formula & symmetry & method & result \\
\hline
μ-phase Ta$_{7}$Fe$_{6}$ & - & PBEsol & unit-cell volume (hexagonal axes) 551.1 Å³; number of formula units Z 3 \\
CsK$_{5}$S$_{6}$ & Amm2 & PET-OMAD-S (machine-learned potential) & unit-cell volume (Z = 2) 743.1 Å³ \\
LaY$_{5}$Nb$_{2}$O$_{14}$ & C2/m & SevenNet-0 (machine-learned potential) & unit-cell volume 604.6 Å³; number of atoms in the cell 44 \\
Y$_{4}$Sn$_{3}$Ge & Cm & PBEsol & unit-cell volume (16 atoms) 407.7 Å³ \\
ZnPb$_{3}$Te$_{4}$ & P$\bar{4}$3m & PBEsol & unit-cell volume 329.9 Å³; number of atoms in the cell 8 \\
PbAc$_{2}$I$_{2}$ & R$\bar{3}$m & vdW-DF3-opt2 & unit-cell volume (hexagonal axes) 653.2 Å³; number of atoms in the cell 15 \\
Zr$_{2}$HfPdSi$_{4}$ & Pm & r2SCAN & unit-cell volume 137.4 Å³; number of atoms in the cell 8 \\
CsPbGeO$_{3}$F & P$\bar{6}$m2 & SevenNet-0+D3(BJ) (machine-learned potential) & unit-cell volume 150.0 Å³; number of formula units Z 1; volume per atom 21.42 Å³ \\
CuRhF5 & C2/c & r2SCAN+U+rVV10 & unit-cell volume 345.5 Å³; number of formula units Z 4 \\
Au$_{3}$Ga$_{2}$ & P$\bar{3}$m1 & HSE06 & unit-cell volume (Z = 1) 94.11 Å³ \\
Ca2Mg3ZnIn & P-1 & HSE06 & unit-cell volume 367.6 Å³; number of formula units Z 2 \\
ZnCdSe4 & P21/c & BLYP & unit-cell volume 308.9 Å³; number of formula units Z 2; volume per atom 25.74 Å³ \\
YHSe & P$\bar{6}$2m & PBE & unit-cell volume 160.7 Å³; number of formula units Z 3 \\
LiPH$_{3}$Cl & Pc & r2SCAN+rVV10 & unit-cell volume 182.4 Å³; number of formula units Z 2; volume per atom 15.20 Å³ \\
CrMo$_{3}$C$_{2}$N$_{2}$ & P$\bar{6}$m2 & optB86b-vdW & unit-cell volume (Z = 1) 77.62 Å³; volume per atom 9.702 Å³ \\
Mg$_{2}$SnSiN$_{4}$ & I$\bar{4}$ & PBEsol & unit-cell volume 195.3 Å³; number of atoms in the cell 16 \\
Ta$_{3}$NbAsP$_{3}$ & Cm & HSE03 & unit-cell volume (16 atoms) 256.4 Å³ \\
PdSe$_{2}$Br$_{6}$ & P$\bar{1}$ & optB86b-vdW & unit-cell volume (9 atoms) 272.8 Å³ \\
HfTi$_{7}$O$_{16}$ & P1 & PET-MAD-S 1.6 (machine-learned potential) & unit-cell volume 264.2 Å³; number of formula units Z 1 \\
Ni$_{4}$InGe$_{3}$ & Im$\bar{3}$m & optB86b-vdW & unit-cell volume (16 atoms) 216.9 Å³; volume per atom 13.56 Å³ \\
SrAuBi & P6$_{3}$/mmc & r2SCAN & unit-cell volume 180.3 Å³; number of atoms in the cell 6 \\
KNa4Cl5 & R-3m & r2SCAN+SOC & unit-cell volume (hexagonal axes) 710.8 Å³; number of atoms in the cell 30; volume per atom 23.69 Å³ \\
AuGaTe$_{2}$ & I$\bar{4}$2d & r2SCAN & unit-cell volume (16 atoms) 481.1 Å³ \\
InHf$_{3}$S$_{6}$ & P$\bar{3}$1m & r2SCAN & unit-cell volume (10 atoms) 265.1 Å³ \\